We ran r2SCAN on weberite-type Na₂O₇Te₂ (at a temperature of 300 K) and found that its cubic anharmonic force as a percentage of the harmonic force at classical thermal displacements is 14, its percent 4-phonon contribution to τ⁻¹ of heat-carrying phonons is 17 and its percentage of lattice thermal conductivity from wave-like tunnelling is 19.